formula  symmetry  method  volume scaling exponent of the magnetic moment  bulk modulus B [GPa]
Fe6Ca2P5  I4/mmm  DFT-r2SCAN  1.30  59.3
AgCu2SnF8  C2/m  DFT-r2SCAN  -0.01  41.8
Ni7Hf  Fm-3m  DFT-r2SCAN  0.99  198
In4MgSc5  Pmmm  DFT-r2SCAN  0.87  67.1
RhNi4Zr  F-43m  DFT-r2SCAN  1.98  209
Co4HfB4  P4_2/n  DFT-r2SCAN  4.24  256
AlRuFeMn  F-43m  DFT-r2SCAN  1.45  152
YMn2Ga5  I4/mmm  DFT-r2SCAN  0.67  82.6
Pd2TaTi3  P4/mmm  DFT-r2SCAN  2.44  159
AuNi3O  Pm-3m  DFT-r2SCAN  3.84  147
Fe8ZrSc3  R3m  DFT-r2SCAN  0.90  132
ScY2Si2  P4/mbm  DFT-r2SCAN  0.80  85.9
CrTaP4  Cm  DFT-r2SCAN  4.72  131
Ti4Cu3O12  Im-3  DFT-r2SCAN  0.38  230
PtPdNiCo  I-4m2  DFT-r2SCAN  0.24  205
LaCoRu2B2  Cmmm  DFT-r2SCAN  4.70  204
La2MnSi2  C2/m  DFT-r2SCAN  0.41  63.6
GaIrCoTi  F-43m  DFT-r2SCAN  1.15  209
AuLa6Si2  Immm  DFT-r2SCAN  2.60  44.3
V2CuAg2BaO8  P-1  DFT-r2SCAN  0.14  69.0
TcAgF6  R-3  DFT-r2SCAN  -0.28  20.5
CuCoY2  Amm2  DFT-r2SCAN  1.60  66.2
Bi4Sc5  I4/m  r2SCAN+rVV10  0.59  42.2
VWP4  Cm  DFT-r2SCAN  6.27  169
PtMnAsO6  C2/c  r2SCAN+U  1.02  139
GaIrRhV  I-4m2  DFT-r2SCAN  3.61  246
PdMnTe4  C2/m  r2SCAN+rVV10  0.63  44.9
AlCo4  I4/m  DFT-r2SCAN  0.54  181
RhMnAsO  P4/nmm  r2SCAN+rVV10  0.25  76.4
Al2Ir3Mn  P-3m1  DFT-r2SCAN  0.45  240
Ga2CoLa  Cmmm  DFT-r2SCAN  1.59  83.9
CePt2Ge2  P4/nmm  DFT-r2SCAN  0.75  134